Computed values

We ran r2SCAN on a neutral O vacancy in lithiowodginite (Ta3LiO8) and found that its vacancy-induced change in total magnetic moment is 0.00 Bohr magnetons.